Computed values

## Ba<sub>3</sub>CrS<sub>5</sub> [P6<sub>3</sub>/mcm, no. 193]
r²SCAN results
magnetic moment per atom: 0.0 μ_B/atom

## Hg<sub>4</sub>In<sub>5</sub>Te [R-3m, no. 166]
r2SCAN+rVV10 results
magnetic moment per atom: 0.0 μ_B/atom

## HgK<sub>2</sub>SnTe<sub>4</sub> [I-42m, no. 121]
r²SCAN results
magnetic moment per atom: 0.0 μ_B/atom

## Eu<sub>5</sub>Pb<sub>3</sub> [I4/mcm, no. 140]
r²SCAN results
magnetic moment per atom: 0.0 μ_B/atom